* RaMo3Te3 in #176: r2SCAN+rVV10 cell volume 376.0 Å³, number of formula units Z 2
* Al5P4Sb in #160: DFT-PBEsol cell volume (hexagonal axes) 659.2 Å³, number of formula units Z 3
* Co2Si in #225: PET-OMat-S (machine-learned potential) cell volume (12 atoms) 147.0 Å³
* Sc2O3 in C2/m: DFT-PBEsol cell volume (20 atoms) 237.1 Å³
* Ba2HoTaO6 in #87: DFT-r2SCAN cell volume 300.2 Å³, number of formula units Z 2
* SiSe in #186: vdW-DF cell volume 118.9 Å³, number of formula units Z 2
* Ca2Bi in #139: DFT (LDA) cell volume 368.1 Å³, number of formula units Z 4, volume per atom 30.67 Å³
* HfHg in #123: r2SCAN+rVV10 cell volume (Z = 1) 40.76 Å³, volume per atom 20.38 Å³